Simulation summary

Compound & Space group & Method & D(E) averaged from about 0.4 eV below to about 0.4 eV above E_F [states/eV per atom] \\
\hline
ZrTiPd2 & P4/mmm & DFT (LDA) & 1.098 \\